AlN (aluminum nitride), Zn dopant on an Al site (Zn_Al) by HSE06 hybrid DFT (remark: further charges may be stable) => zero phonon line (electron capture at charge 0) 4.67 eV, relaxation energy (electron capture at charge 0) 0.63 eV, mean phonon energy (electron capture at charge 0) 74 meV, lower bound on the Huang Rhys factor (electron capture at charge 0) 8.5, classical barrier to nonradiative capture (electron capture at charge 0) 6.53 eV, emission peak if radiative (electron capture at charge 0) 4.04 eV